formula	symmetry	system	method	result
tetragonal CuAlOSe	P4/nmm	mobile electrons	HSE06 with spin–orbit coupling	Seebeck coefficient at 600 K (doping 1e+18 per cm³) 65 μV/K; Seebeck coefficient at 600 K (doping 1e+19 per cm³) 64 μV/K; Seebeck coefficient at 600 K (doping 1e+20 per cm³) 53 μV/K; Seebeck coefficient at 600 K (doping 1e+21 per cm³) -46 μV/K
cubic Rb2HgF6	Fm-3m	-	hybrid DFT (HSE06)	computed band gap 2.42 eV
orthorhombic CrPS3	Pnma	-	r²SCAN+rVV10 shifted to the HSE06 gap	refractive index at long wavelengths 2.90; electronic permittivity 8.40; refractive index at 589 nm 3.30; birefringence at long wavelengths 0.202; birefringence at 589 nm 0.342; onset of direct absorption at 1 per μm 1.52 eV
wurtzite-stannite Cu2CdSiS4	-	Cr at the Cd position (Cr_Cd), on 1 of 4 sublattice sites	r²SCAN+rVV10	substitution energy 0.43 eV